r2SCAN predicts that Ra2CuO3 (Immm) has a mean field temperature of 396 K, a Curie Weiss temperature of -284 K, a magnon bandwidth of 492 meV and a fastest magnon speed of 310 km/s.